Simulation summary

When barium gold phosphide (Ba<sub>3</sub>Au<sub>4</sub>P<sub>2</sub>) in C2/m, #12 is calculated with r2SCAN+rVV10, the CIELAB lightness is 69, the a* (CIELAB colour) is -2, the b* value is -3 and the chroma in the CIE L*a*b* colour space is 4.